{"compound": "K3SbS4", "space_group": "Cmc21", "method": "r²SCAN and r²SCAN+rVV10", "highest polar LO phonon frequency [1/cm]": 388}
{"compound": "CsRbZnI4", "space_group": "P21/m", "method": "r²SCAN+rVV10", "iodine 5p occupation number per atom": 5.6, "I 5p-band center vs. VBM (occupied states) [eV]": -1.19}
{"compound": "AlMo(BO3)2", "space_group": "R-3, No. 148", "method": "r²SCAN+U", "net magnetization [Bohr magnetons per atom]": 0.00}
{"compound": "MgC2S2O6F6", "space_group": "R-3", "system": "holes", "method": "r²SCAN + SOC", "remark": "The holes are so heavy that they may hop rather than move in bands, which the calculation assumes", "peak thermoelectric power factor per relaxation time at 300 K [×10¹⁰ W/(m K² s)]": 14, "peak thermoelectric power factor per relaxation time at 600 K [×10¹⁰ W/(m K² s)]": 15, "peak thermoelectric power factor per relaxation time at 900 K [×10¹⁰ W/(m K² s)]": 14}
{"compound": "CaB2C2", "space_group": "I4/mcm", "method": "DFT-HSE06", "computed direct gap E_g^dir [eV]": 1.66, "D_calc [g/cm³]": 2.70, "formation energy with respect to competing phases [meV per atom]": -61}
{"compound": "ZrPd9Au2", "space_group": "P4/mmm", "method": "DFT-r2SCAN", "density of states at the Fermi level with spin-orbit coupling [per eV per atom]": 0.71}
{"compound": "KAgF4", "space_group": "I4/mcm", "system": "(100) surface, ending in 2 F over KAg", "method": "DFT-r2SCAN", "mean tensile surface stress (τ_11 + τ_22)/2 [N/m]": 0.0}
{"compound": "WCuSi2", "space_group": "C2/m, No. 12", "method": "DFT-r2SCAN", "D_calc [g/cm³]": 9.71, "formation energy with respect to competing phases [meV per atom]": 32, "cohesive energy [eV atom⁻¹]": 5.50, "N(E_F) [per eV per atom]": 0.18}
{"compound": "Y3ZrIr4", "space_group": "P4/mmm, No. 123", "method": "DFT-r2SCAN", "CIE 1976 lightness": 74, "color coordinate a*": 9, "colour coordinate b*": 13, "chroma C*": 16}
{"compound": "NaBaMnTaO6", "space_group": "F-43m", "method": "DFT-HSE06", "computed band gap [eV]": 2.62}
{"compound": "Al4NAs2Sb", "space_group": "I-4, No. 82", "method": "DFT-PBEsol", "minimum optical phonon frequency ω_min at the Γ point (imaginary modes negative) [1/cm]": 95.08}
{"compound": "TiVMnC", "space_group": "I4mm, No. 107", "system": "(112) surface plane", "method": "DFT-r2SCAN", "specific surface energy [J m-2]": 2.68}
{"compound": "1T-SiTe2", "system": "chlorine incorporated on the tellurium sublattice, 1/18 substitution", "method": "r²SCAN+rVV10", "remark": "doubtful: it includes the strain energy of another functional's geometry", "ΔE_sub [eV]": -1.35}
{"compound": "CrMoO3", "space_group": "P2/c", "system": "(011) surface", "method": "r²SCAN+U", "specific surface energy [J m-2]": 1.49}
{"compound": "TlNiO3", "space_group": "Pnma", "method": "DFT-r2SCAN", "ΔE_f [eV atom⁻¹]": -0.89}
{"compound": "YN", "space_group": "P63/mmc", "system": "holes", "method": "HSE06 + SOC", "Seebeck coefficient at 600 K and a carrier concentration of 1e+18 cm⁻³ [uV/K]": 512, "Seebeck coefficient at 600 K and a carrier concentration of 1e+19 cm⁻³ [uV/K]": 317, "Seebeck coefficient at 600 K and a carrier concentration of 1e+20 cm⁻³ [uV/K]": 146, "Seebeck coefficient at 600 K and a carrier concentration of 1e+21 cm⁻³ [uV/K]": 72}
{"compound": "K8ZnTl10", "space_group": "P4/nnc", "method": "DFT-r2SCAN", "computed band gap [eV]": 0.20}
{"compound": "Ba2MgUO6", "space_group": "Fm-3m", "system": "holes", "method": "r²SCAN + SOC", "remark": "The holes are so heavy that they may hop rather than move in bands, which the calculation assumes", "peak thermoelectric power factor per relaxation time at 300 K [×10¹⁰ W/(m K² s)]": 26, "peak thermoelectric power factor per relaxation time at 600 K [×10¹⁰ W/(m K² s)]": 26, "peak thermoelectric power factor per relaxation time at 900 K [×10¹⁰ W/(m K² s)]": 26}
{"compound": "NaGdTi2O6", "space_group": "Cmc21", "method": "DFT-r2SCAN", "remark": "without LO-TO splitting", "highest-frequency Γ mode without LO–TO splitting [1/cm]": 836}
{"compound": "amorphous Sn45Al28In27 oxide", "method": "r²SCAN with HSE06's shift", "remark": "a learned potential made the glass", "computed E_Tauc [eV]": 2.632, "index of refraction at 633 nm": 1.982}
{"compound": "Y3CuGeS7", "space_group": "P63", "system": "Zr on Y's site, in the growth that favours it most", "method": "r²SCAN with HSE06 band edges", "defect formation energy ΔH_D,q (q = +1, E_F = E_V) [eV]": -0.67, "defect formation energy ΔH_D,q (q = 0, E_F = E_V) [eV]": 1.41, "defect formation energy ΔH_D,q (q = -1, E_F = E_V) [eV]": 4.00, "defect formation energy ΔH_D,q (q = -2, E_F = E_V) [eV]": 6.57, "defect formation energy ΔH_D,q (q = -3, E_F = E_V) [eV]": 8.76}
{"compound": "RbSnGeCl5", "space_group": "C2/c, No. 15", "system": "119Sn Mössbauer spectrum", "method": "r²SCAN+rVV10", "δ_IS (Sn, rel. to CaSnO3 or SnO2) [mm/s]": 4.29, "Sn Mössbauer ΔE_Q [mm/s]": -0.75, "EFG V_zz (Sn) [×10²¹ V/m²]": 8.78, "asymmetry parameter of the electric field gradient at Sn": 0.44}
{"compound": "zirconium triselenide (001) with a rubidium sulfide (110) overlayer", "method": "r²SCAN+rVV10", "interfacial work of separation [J m-2]": 0.37, "minimum interfacial distance [angstrom]": 3.48, "interface dipole [eV]": -1.20}
{"compound": "MoSi15C16", "space_group": "I-43m, No. 217", "method": "DFT-r2SCAN", "average volume per atom [Å3/atom]": 10.6}